Calculated properties

Formula	Symmetry	System	lab value	Method	Remark	Result
Bi4V2O11	P1	-	Bi2VO5.5 (alloy): refractive index = 2.4 (film, at 532 nm)	r2SCAN shifted to the HSE06 gap + SOC	-	refractive index at long wavelengths 2.17; electronic permittivity 4.70; refractive index at 589 nm 2.26; birefringence at long wavelengths 0.088; birefringence at 589 nm 0.100; Abbe number 17
In3Te4	P-43m, No. 215	-	-	r2SCAN+rVV10	-	shear modulus 2.6 GPa; Young's modulus 7.5 GPa; Poisson ratio 0.44; density 5.51 g/cm³; hydrostatic bulk modulus 19.6 GPa; universal anisotropy index 0.00
TaFeZn	R-3m	-	-	r²SCAN	-	electrons per atom (filled shells, Ta 5d) 4.3; band centre from the Fermi level (filled shells, Ta 5d) -2.14 eV; electrons per atom (filled shells, Fe 3d) 6.8; band centre from the Fermi level (filled shells, Fe 3d) -2.62 eV; electrons per atom (filled shells, Zn 3d) 9.9; band centre from the Fermi level (filled shells, Zn 3d) -7.54 eV
AlBS3	Cmc21, No. 36	-	-	r2SCAN+rVV10	-	gap slope with pressure -14.4 meV/GPa; computed gap slope with log volume 0.54 eV; computed least direct gap slope with log volume 0.54 eV; hydrostatic bulk modulus 37.5 GPa
Ca2BiInO6	R-3	-	-	r²SCAN	-	bulk over shear modulus 2.09; longitudinal sound speed 5.77 km/s; transverse sound speed 3.12 km/s; mean sound speed 3.48 km/s; Debye temperature 434 K; minimum lattice thermal conductivity 1.2 W/(m K)
Cs2W3Mo3Te3Se3	P-6	temperature: 300	-	r2SCAN+rVV10	-	lattice thermal conductivity along c at 300 K by the Boltzmann equation in r2SCAN 4.51 W/(m K)
CaMgNi	P-62m, No. 189	-	-	r²SCAN	-	colour CIELAB (L*) 85; colour CIELAB (a*) 0.00; colour CIELAB (b*) 0.00; colour CIELAB (C*) 0.00
BaMoO3(111) on a Ho2O2Se(0001) substrate	-	-	-	r2SCAN+rVV10	-	shortest distance across 2.06 Å; interface dipole 0.805 eV
ScIrZn2	Pmmn, No. 59	-	-	r²SCAN	-	reflectance (450 nm) 54 %; reflectance (550 nm) 53 %; reflectance (633 nm) 46 %; reflectance (650 nm) 44 %
ordered Mg0.8Cd0.2Te	R3m, No. 160	-	-	r²SCAN	-	shear modulus 14 GPa; Young's modulus 37 GPa
zincite (ZnO)	-	Cu-for-Zn substitution paired with the H interstitial (Cu_Zn–H_i)	-	HSE06	-	net spin moment (charge +1) 1 μB; net spin moment (charge 0) 0 μB
MnPd4Cu2Te	R-3m	-	-	r2SCAN + SOC	-	magnetic anisotropy constant -0.36 MJ/m³; magnetic anisotropy energy -0.27 meV per magnetic atom
YSb3O9	Cmcm, No. 63	-	-	HSE06	-	computed least direct gap 3.54 eV; computed band gap with spin-orbit coupling 3.54 eV; computed least direct gap with spin-orbit coupling 3.54 eV
Rb3CaV2O8	C2/m	-	-	HSE06	-	sizes of the largest moments within atomic spheres (O) 0.41 μB
TaHf2S4Te2	Cm, No. 8	-	-	rVV10	-	formation energy -1.1 eV/atom
Pa9O2N14	P-3, No. 147	-	-	r²SCAN	-	plasma frequency 1.17 eV; rms Fermi velocity 1.18 ×10⁵ m/s; resistivity times mean free path 46.7 ×10⁻¹⁶ Ω m²; lowest plasma frequency 1.13 eV; highest plasma frequency 1.25 eV; resistivity times mean free path along best axis 36.5 ×10⁻¹⁶ Ω m²
ZnAu2F8	P21/c	electrons	-	HSE06 + SOC	-	Seebeck coefficient at 300 K (doping 1e+18 per cm³) -649 μV/K; Seebeck coefficient at 300 K (doping 1e+19 per cm³) -451 μV/K; Seebeck coefficient at 300 K (doping 1e+20 per cm³) -261 μV/K; Seebeck coefficient at 300 K (doping 1e+21 per cm³) -100 μV/K
a-Si0.56Ta0.22Y0.22O1.381N0.413	-	-	-	r²SCAN	a learned potential made the glass	computed gap with tail states 3.018 eV
BaSrSi	Pnma, No. 62	600 K	-	r²SCAN	-	median free path (heat carriers) 8.7 nm; median speed (heat carriers) 1.6 km/s; median lifetime (heat carriers) 4.6 ps
CaCl2(010) on a BaMg2Bi2(0001) substrate	-	-	-	r2SCAN+rVV10	-	work of separation 0.481 J/m²; shortest distance across 2.42 Å; interface dipole 0.655 eV
V4MoIr5(110)	P4/mmm, No. 123	5.8 Å thick	-	LDA	-	density of states within about 0.2 eV of the Fermi level 1.214 states/eV per atom
Li2Mg2(SO4)3	Pbcn, No. 60	N-for-O substitution (N_O), Wyckoff 8d, x = 0.18, y = 0.17, z = 0.74, optimal growth conditions for forming this defect	-	r2SCAN with HSE06 band edges	-	formation energy with Fermi level in mid gap 2.69 eV
BaNb4O11	P6322, No. 182	electrons	-	HSE06 + SOC	-	Seebeck coefficient at 600 K (doping 1e+18 per cm³) -750 μV/K; Seebeck coefficient at 600 K (doping 1e+19 per cm³) -552 μV/K; Seebeck coefficient at 600 K (doping 1e+20 per cm³) -356 μV/K; Seebeck coefficient at 600 K (doping 1e+21 per cm³) -170 μV/K
Ba4ZnAl	P4/mmm, No. 123	-	-	HSE06	-	density of states within about 0.4 eV of the Fermi level 0.769 states/eV per atom
Hf4Cd4InB6	P3m1, No. 156	-	-	r²SCAN	-	density 10.23 g/cm³; energy above competing phases 41 meV/atom; cohesive energy 5.27 eV/atom; states at Fermi level 0.24 per eV per atom
La3NiAlS7	P63, No. 173	-	-	r²SCAN	-	mean on site force constant (La) 116 N/m; mean on site force constant (Ni) 76 N/m; mean on site force constant (Al) 217 N/m; mean on site force constant (S) 112 N/m
In0.875Ga0.125As/AlSb on AlP0.0625Sb0.9375(001)	-	-	-	HSE06 + SOC	-	electron barrier from the first layer into the second 1.405 eV; hole barrier from the first layer into the second -0.129 eV; computed first layer's gap 0.199 eV; computed second layer's gap 1.475 eV
Li2CdSiS2Te2	Fmm2, No. 42	-	-	r2SCAN+D3(BJ)	doubtful	mean electronic relative permittivity 5.612; long-wavelength refractive index (mean over directions) 2.369
Ba2Ca3Al5Si5	P-6m2, No. 187	-	-	r²SCAN	-	computed band gap 0.0 eV
Rb2Ga2O(OH)6	Aea2	-	-	r²SCAN	-	electrons per atom (filled shells, Rb 4p) 6.0; band centre from the valence band top (filled shells, Rb 4p) -8.23 eV; electrons per atom (filled shells, Ga 4s) 0.5; band centre from the valence band top (filled shells, Ga 4s) -5.29 eV; electrons per atom (filled shells, Ga 4p) 0.8; band centre from the valence band top (filled shells, Ga 4p) -2.96 eV
MgFe(SeO4)2	I-4m2, No. 119	-	-	r2SCAN+U	-	bulk over shear modulus 2.78; longitudinal sound speed 5.66 km/s; transverse sound speed 2.79 km/s; mean sound speed 3.13 km/s; Debye temperature 411 K; minimum lattice thermal conductivity 1.2 W/(m K)
Y2RuZn6	P-3m1	-	-	r²SCAN	-	wavelength (dip in reflectance) 740 nm; reflectance (dip in reflectance) 55 %